formula  space group  functional  net magnetic moment μ [μB/atom]
orthorhombic AuKO2  Pmmm  r2SCAN meta-GGA  0.00